{"formula": "Ca2 O4 Ti1", "sg": "Pnma", "case": "Ti-on-Ca antisite defect, 4a site (0, 0, 0), most favorable growth conditions for the defect", "xc": "r2SCAN with HSE06 band edges", "remark": "further charges may be stable", "formation energy with Fermi level in mid gap [eV]": -0.44}
{"formula": "Ag2 Ba1 Mg1 O8 V2", "sg": "P-3", "case": "Al-for-Mg substitution, Δμ from equilibrium with the host's decomposition products", "xc": "r2SCAN with HSE06 band edges", "remark": "further charges may be stable", "formation energy with Fermi level in mid gap [eV]": 0.51}
{"formula": "Ba1 Cu2 F2 Se2 Sr1", "sg": "P4mm", "case": "Br-for-Se substitution, 1a site (0, 0, 0.5), most favorable growth conditions for the defect", "xc": "r2SCAN with HSE06 band edges", "formation energy with Fermi level in mid gap [eV]": 1.81}
{"formula": "stannite-type Cu2CdGeTe4", "case": "Mg-for-Cu substitution, growth conditions giving the lowest defect formation energy", "xc": "r2SCAN+rVV10 with HSE06 band edges", "formation energy with Fermi level in mid gap [eV]": 0.53}
{"formula": "scheelite-type SrMoO4", "sg": "I41/a", "case": "O vacancy, in the growth that favours it most", "xc": "r2SCAN with HSE06 band edges", "remark": "further charges may be stable", "formation energy with Fermi level in mid gap [eV]": 0.97}
{"formula": "K2TeI6", "sg": "P21/c", "case": "Sr on K's site, in equilibrium with the phases into which the crystal would decompose", "xc": "r2SCAN+rVV10 with HSE06 band edges", "remark": "further charges may be stable", "formation energy with Fermi level in mid gap [eV]": 0.37}
{"formula": "Lu1 Mo1 Na2 O8 P1", "sg": "Ibca", "case": "Zr-for-Lu substitution, growth conditions giving the lowest defect formation energy", "xc": "r2SCAN with HSE06 band edges", "remark": "further charges may be stable", "formation energy with Fermi level in mid gap [eV]": -0.71}
{"formula": "Al1 La3 Mg1 S7", "sg": "P63", "case": "La-on-Mg antisite defect, growth conditions giving the lowest defect formation energy", "xc": "r2SCAN with HSE06 band edges", "remark": "further charges may be stable", "formation energy with Fermi level in mid gap [eV]": 1.32}
{"formula": "La2 O5 Zn2", "sg": "Pnma", "case": "Zr-for-La substitution, growth conditions giving the lowest defect formation energy", "xc": "r2SCAN with HSE06 band edges", "formation energy with Fermi level in mid gap [eV]": 1.27}
{"formula": "O2 Rb1 Tm1", "sg": "R-3m", "case": "C-for-O substitution, growth conditions giving the lowest defect formation energy", "xc": "r2SCAN with HSE06 band edges", "remark": "further charges may be stable", "formation energy with Fermi level in mid gap [eV]": 5.01}
{"formula": "C1 F1 N2 Y1", "sg": "P21/m", "case": "S-for-N substitution, 2e site (0.56, 0.25, 0.78), in equilibrium with the decomposition products of the host", "xc": "r2SCAN with HSE06 band edges", "formation energy with Fermi level in mid gap [eV]": 3.50}
{"formula": "Zn2MoO4(TeO3)", "sg": "P21", "case": "O vacancy, site 2a at 0.25 0.99 0.05, in the growth that favours it most", "xc": "r2SCAN with HSE06 band edges", "formation energy with Fermi level in mid gap [eV]": 0.95}
{"formula": "chalcopyrite ZnSiP2", "sg": "I-42d", "case": "P on Si's site, in the growth that favours it most", "xc": "r2SCAN with HSE06 band edges", "formation energy with Fermi level in mid gap [eV]": 0.65}
{"formula": "Ge1 Sc2 Te4", "sg": "C2/m", "case": "Ge-on-Te antisite defect, 4i site, fractional coordinates 0.37, 0, 0.02, growth regime where this defect forms most readily", "xc": "r2SCAN+rVV10 with HSE06 band edges", "remark": "further charges may be stable", "formation energy with Fermi level in mid gap [eV]": 1.97}
{"formula": "24R-silicon carbide", "case": "Al-for-C substitution, 3a site (0, 0, 0.24), most favorable growth conditions for the defect", "xc": "r2SCAN with HSE06 band edges", "remark": "further charges may be stable", "formation energy with Fermi level in mid gap [eV]": 7.18}
{"formula": "Ba3 O4 Sr1", "sg": "Cmmm", "case": "Li-for-Sr substitution, growth conditions giving the lowest defect formation energy", "xc": "r2SCAN with HSE06 band edges", "remark": "further charges may be stable", "formation energy with Fermi level in mid gap [eV]": 0.49}
{"formula": "indium arsenide", "case": "interstitial Mo atom, growth conditions giving the lowest defect formation energy", "xc": "r2SCAN+rVV10 with HSE06 band edges", "remark": "further charges may be stable", "formation energy with Fermi level in mid gap [eV]": 3.12}
{"formula": "Cd4 Mg1 Se5", "sg": "I-4", "case": "F-for-Se substitution, 8g (0.1, 0.8, 0.76), in the defect's most favourable growth limit", "xc": "r2SCAN+rVV10 with HSE06 band edges", "formation energy with Fermi level in mid gap [eV]": 1.54}
{"formula": "Cu2 P7", "sg": "C2/m", "case": "Se-for-P substitution, 8j site at (0.12, 0.34, 0.17), most favorable growth conditions for the defect", "xc": "r2SCAN with HSE06 band edges", "formation energy with Fermi level in mid gap [eV]": 0.91}
{"formula": "Ge1 N4 Si1 Zn2", "sg": "P21", "case": "Eu-for-Zn substitution, Wyckoff 2a, (x, y, z) = (0.08, 0, 0.37), μi fixed by the compound's decomposition products", "xc": "r2SCAN with HSE06 band edges", "formation energy with Fermi level in mid gap [eV]": 2.73}
{"formula": "Al1 O6 Te1 Y1", "sg": "P-31c", "case": "Cr-for-Te substitution, growth conditions giving the lowest defect formation energy", "xc": "r2SCAN with HSE06 band edges", "remark": "further charges may be stable", "formation energy with Fermi level in mid gap [eV]": 1.95}
{"formula": "β-silver bismuth selenide", "case": "Tm-for-Bi substitution, growth conditions giving the lowest defect formation energy", "xc": "r2SCAN with HSE06 band edges", "formation energy with Fermi level in mid gap [eV]": 0.35}
{"formula": "Ba1 Ge1 O6 Te1", "sg": "P-6c2", "case": "N-for-O substitution, growth conditions giving the lowest defect formation energy", "xc": "r2SCAN with HSE06 band edges", "formation energy with Fermi level in mid gap [eV]": 4.21}
{"formula": "Ge3 O4", "sg": "P42/mbc", "case": "interstitial H atom, growth conditions giving the lowest defect formation energy", "xc": "r2SCAN with HSE06 band edges", "formation energy with Fermi level in mid gap [eV]": 1.48}
{"formula": "laurite (ruthenium disulfide)", "case": "Cl-for-S substitution, growth conditions giving the lowest defect formation energy", "xc": "r2SCAN with HSE06 band edges", "formation energy with Fermi level in mid gap [eV]": 0.83}
{"formula": "vysotskite (palladium sulfide)", "sg": "P42/m", "case": "N-for-S substitution, growth conditions giving the lowest defect formation energy", "xc": "r2SCAN with HSE06 band edges", "formation energy with Fermi level in mid gap [eV]": 3.62}
{"formula": "arsenic selenide", "sg": "P-1", "case": "Br-for-Se substitution, 2i site, fractional coordinates 0.32, 0.78, 0.89, growth regime where this defect forms most readily", "xc": "r2SCAN+rVV10 with HSE06 band edges", "formation energy with Fermi level in mid gap [eV]": 1.45}
{"formula": "Al2 As1 P1", "sg": "P-4m2", "case": "vacant As site, growth conditions giving the lowest defect formation energy", "xc": "r2SCAN with HSE06 band edges", "remark": "further charges may be stable", "formation energy with Fermi level in mid gap [eV]": 2.63}
{"formula": "Cd1 P4 Si2 Zn1", "sg": "I-4", "case": "Li-for-Zn substitution, growth conditions giving the lowest defect formation energy", "xc": "r2SCAN with HSE06 band edges", "formation energy with Fermi level in mid gap [eV]": 0.18}
{"formula": "CdZnSe2", "sg": "R3m", "case": "F on Se's site, site 3a at 0 0 0.62, in the growth that favours it most", "xc": "r2SCAN+rVV10 with HSE06 band edges", "formation energy with Fermi level in mid gap [eV]": 0.47}
{"formula": "hafnium trisulfide", "sg": "Cmcm", "case": "As-for-S substitution, 8g (0.2, 0.91, 0.25), in the defect's most favourable growth limit", "xc": "r2SCAN+rVV10 with HSE06 band edges", "formation energy with Fermi level in mid gap [eV]": 1.85}
{"formula": "Cu6Zn3As4S12", "sg": "R3", "case": "Se on As's site, site 9b at 0.16 0.12 1.0, in the growth that favours it most", "xc": "r2SCAN with HSE06 band edges", "remark": "further charges may be stable", "formation energy with Fermi level in mid gap [eV]": 1.48}